Compound; Space group; Functional; Remark; Result
Re2C; P63/mmc; PBE0; -; conventional cell volume (6 atoms) 68.16 Å³
C2N4O4Te3; C2/c, No. 15; rVV10; -; unit cell volume (52 atoms) 899.1 Å³
Ge5STe4; Cm, No. 8; PET-OMat-S (machine-learned potential); -; "unit cell volume 541.0 Å³; number of formula units Z 2"
ZrPCl; P3m1, No. 156; PET-OMAD-S+D3(BJ) (machine-learned potential); -; "cell volume 64.42 Å³; number of atoms in the cell 3"
AgS; C2/c, No. 15; BEEF-vdW; -; "volume of the conventional unit cell 171.5 Å³; number of formula units Z 4"
CdMg3O4; P2/m, No. 10; PBE; -; "unit cell volume 171.9 Å³; number of formula units Z 2"
InB3Sb2As2; Amm2, No. 38; HSE06; -; conventional cell volume (16 atoms) 308.1 Å³
ZnHgSeTe; R3m, No. 160; PBE; -; "cell volume (hexagonal axes) 359.6 Å³; number of formula units Z 3"
NbTl3Se4; I-43m, No. 217; PBE; -; "unit cell volume (Z = 2) 520.8 Å³; volume per atom 32.55 Å³"
Pt7Ga; Fm-3m; GFN1-xTB (tight binding); -; "conventional cell volume (32 atoms) 529.0 Å³; volume per atom 16.53 Å³"
Hf2NbHS6; P63/mmc; r2SCAN+D4; -; "unit-cell volume (20 atoms) 391.8 Å³; volume per atom 19.59 Å³"
AgNaSe; P4/nmm, No. 129; PBEsol; -; cell volume V (6 atoms) 126.9 Å³
V2TaC3; P4/nmm, No. 129; PET-OMat-S (machine-learned potential); -; "unit cell volume 118.9 Å³; number of atoms in the cell 12"
rock-salt YS; -; HSE06+D3; -; "unit cell volume 159.7 Å³; number of atoms in the cell 8"
BiInPd3Ni; P3m1, No. 156; PET-OMat-S (machine-learned potential); -; unit-cell volume (6 atoms) 104.1 Å³
AlPdLu; Pnma, No. 62; HSE06; -; "cell volume V (Z = 4) 229.1 Å³; volume per atom 19.09 Å³"
Pb2SrF6; Immm, No. 71; PBEsol; -; "conventional cell volume (18 atoms) 300.7 Å³; volume per atom 16.70 Å³"
PtPd2Rh3O6; C2/m, No. 12; HSE12s; -; unit cell volume (24 atoms) 281.2 Å³
Nb2CaLi2O7; Cmcm, No. 63; PBEsol; -; cell volume V (48 atoms) 546.8 Å³
Ge2Si; I4/mcm, No. 140; r2SCAN; -; unit cell volume (12 atoms) 211.7 Å³
WMoCo10Si8; I4/mmm, No. 139; r2SCAN; doubtful; "unit cell volume 437.2 Å³; number of atoms in the cell 40"
MgCdSe2; P-6m2; PBEsol; -; "volume of the conventional unit cell 103.2 Å³; number of atoms in the cell 4"
BaH2; Pnma; SevenNet-0 (machine-learned potential); -; "unit cell volume 225.6 Å³; number of atoms in the cell 12"
InBPAs; P2221; LDA; -; volume of the unit cell (8 atoms) 147.0 Å³
Al2CuPN4; Pmn2_1, No. 31; r2SCAN+rVV10; -; volume of the conventional unit cell (Z = 2) 159.7 Å³
NiCo4Fe5; P4/mmm, No. 123; PBEsol; -; "unit cell volume 109.8 Å³; number of atoms in the cell 10; volume per atom 10.98 Å³"
PtBa; P63/mmc; OFR2; -; cell volume (Z = 2) 117.6 Å³
Hg3CdTe2Se2; C2, No. 5; SOGGA; -; cell volume V (16 atoms) 498.0 Å³
Ti3SrBa2O9; Cmmm, No. 65; PBEsol; -; "conventional cell volume (Z = 2) 368.9 Å³; volume per atom 12.30 Å³"
Ni3Ag3Sn2; Pm; PBEsol; -; unit cell volume (Z = 1) 122.3 Å³
Hf2N2Se; Immm, No. 71; r2SCAN; -; "volume of the conventional unit cell 173.4 Å³; number of atoms in the cell 10"
Sr3Ge2O7; I4/mmm, No. 139; HSE06; -; "unit-cell volume 290.2 Å³; number of atoms in the cell 24"